Computed values

orthorhombic ScCdGaAl in Pmmm, No. 47 (with the lattice vectors of ScZnGaAl) was studied in HSE06, where its lowest optical-branch frequency at the BZ center (negative for an imaginary mode) equals 123.6 1/cm.
Interstitial O in monoclinic palladium selenite in P2$_1$/m, No. 11 was studied in HSE06 (remark: further charges may be stable), where its transition level ε(0/1-) measured from the VBM equals 0.50 eV, its transition level ε(0/1-) measured down from the CBM equals 2.34 eV, its transition level ε(1-/2-) measured from the VBM equals 1.96 eV and its transition level ε(1-/2-) measured down from the CBM equals 0.88 eV.
trigonal Sn$_3$S$_4$Te$_2$ in P3m1, No. 156 (-1% (0001) biaxial strain) was studied in LDA, where its electronic DOS in a window of about ±0.2 eV centered on the Fermi energy equals 0.281 states/eV per atom.
LaMg2Pt4Al in R-3m was studied in r2SCAN, where its V$_{zz}$ at the La nucleus equals -6.71 ×10²¹ V/m², its La-site field-gradient asymmetry parameter equals 0.00, its La quadrupolar coupling constant C$_Q$ (absolute value) equals 33.4 MHz, its highest nuclear quadrupole resonance frequency of lanthanum equals 7.16 MHz, its V$_{zz}$ at the Mg nucleus equals 1.34 ×10²¹ V/m² and its Mg-site field-gradient asymmetry parameter equals 0.00.
monoclinic La$_2$GeS$_5$ in P2$_1$/c, No. 14 was studied in r2SCAN+rVV10, where its 44 component of the elastic stiffness tensor in Voigt notation equals 22.7 GPa, its 55 component of the elastic stiffness tensor in Voigt notation equals 20.2 GPa, its 66 component of the elastic stiffness tensor in Voigt notation equals 31.0 GPa, its 15 component of the elastic stiffness tensor in Voigt notation equals -6.9 GPa, its 25 component of the elastic stiffness tensor in Voigt notation equals -1.6 GPa and its 35 component of the elastic stiffness tensor in Voigt notation equals 6.8 GPa.
A Se substitutional on Sb in orthorhombic Ga$_5$AlP$_4$Sb$_2$ in Pmm2, No. 25 (substitution level 1/8) was studied in PBEsol, where its calculated maximum gap around the Fermi energy equals 0.317 eV and its calculated gap between the highest occupied and lowest unoccupied levels equals 0.000 eV.
Within GFN1-xTB (tight binding), HfTi3C4 in Cmmm (remark: without LO-TO splitting) is found to have an ω$_{max}$(Γ) of 662 1/cm.
A Te antisite on the Zn site in cubic ZnBe$_3$Te$_4$ in P$\bar{4}$3m, No. 215 (optimal growth conditions for forming the defect) was studied in r2SCAN with HSE06 band edges, where its formation energy with the Fermi level at midgap equals 2.79 eV.
double perovskite Ca$_2$AlTaO$_6$ was studied in r2SCAN, where its a-axis length equals 5.361 Å, its cell parameter along the b axis equals 5.423 Å, its lattice parameter c equals 9.299 Å and its lattice angle β equals 125.07 °.
P2$_1$/c XeF$_3$(10$\bar{1}$) on top of R3m Sb$_2$TeSe$_2$(0001) was studied in r2SCAN+rVV10, where its interfacial work of separation equals 0.19 J/m^2 and its minimum interfacial distance equals 3.04 Å.
Within r2SCAN+U+rVV10, monoclinic AgCu$_2$Br$_6$ in C2/c, No. 15 is found to have an avg. Bader charge (Ag) of 0.68 e, an avg. Bader charge (Cu) of 0.68 e and an avg. Bader charge (Br) of -0.34 e.
Fe2InBr8 in Cm was studied in HSE06, where its calculated E$_g$ (direct) equals 1.59 eV.